DFT results

crystal	space group	case	theory	remark	result
La0.875Bi0.125VO4	I41/amd	random alloy	r2SCAN	-	ΔE_mix 1.5 meV atom⁻¹; alloy interaction parameter 0.080 eV per shared site; crystal density 4.81 g/cm^3; excess volume relative to Vegard's law 0.0 %
Ge2ON2	Cc, No. 9	-	r2SCAN	-	EFG V_zz (O) 11.4 ×10²¹ V/m²; O-site field-gradient asymmetry parameter 0.64; abs(C_Q) for O 7.06 MHz; max. NQR freq. (O) 1.98 MHz
ZrPd6Au	P4/mmm	-	r2SCAN	-	DOS at E_F with SOC 0.53 per eV per atom
amorphous GeO2	-	interstitial O	HSE06	this method missed its lab check; a learned potential made the glass; often inside a band	σ of the vertical level E − E_V over sites, q = -1 → -2 0.90 eV
Ru3Lu2Si5	P4/mnc, No. 128	-	r2SCAN	-	plasma frequency 1.78 eV; Fermi velocity v_F (rms) 3.04 ×10⁵ m/s; resistivity–mean free path product (ρλ) 49.8 ×10⁻¹⁶ Ω m²; ħω_p,min 1.41 eV; maximum Drude plasma frequency 2.34 eV; ρ × λ (best axis) 30.8 ×10⁻¹⁶ Ω m²
InZnHo	P63/mmc, No. 194	-	r2SCAN	-	modulus of rigidity (G) 50.7 GPa; Young's modulus 124 GPa; Poisson ratio (ν) 0.22; crystal density 8.64 g/cm^3; K 70.9 GPa; universal anisotropy index (5G_V/G_R + K_V/K_R − 6) 0.38
TaOI2	C2/m, No. 12	-	r²SCAN+rVV10	-	Pugh's ratio B/G 1.50; longitudinal wave velocity 3.45 km/s; transverse elastic wave velocity v_t 2.05 km/s; v_m 2.27 km/s; Debye temperature θ_D 226 K; κ_min 0.47 W/m-K
Zr5HfC5	C2/m, No. 12	-	r2SCAN	-	plasma frequency 3.16 eV; Fermi velocity v_F (rms) 4.10 ×10⁵ m/s; resistivity–mean free path product (ρλ) 22.0 ×10⁻¹⁶ Ω m²; ħω_p,min 2.74 eV; maximum Drude plasma frequency 3.64 eV; ρ × λ (best axis) 17.7 ×10⁻¹⁶ Ω m²